First-principles data

vdW-DF3-opt2 predicts that Ag2 Ga1 S4 Sr1 (I-42m) has a unit cell volume of 342.8 Å³, a number of atoms in the cell of 16 and a volume per atom of 21.42 Å³.

DFT (r2SCAN) gives Ga2 O5 Sr2 (Pbca) a unit cell volume (Z = 8) of 1031 Å³.

DFT (LDA) predicts that Al2PBi (R-3m) has a unit cell volume (hexagonal axes) of 240.3 Å³ and a number of atoms in the cell of 12.

hybrid DFT (HSE06) gives N2 Y1 Zr1 (P4/mmm) a unit cell volume of 52.02 Å³, a number of atoms in the cell of 4 and a volume per atom of 13.00 Å³.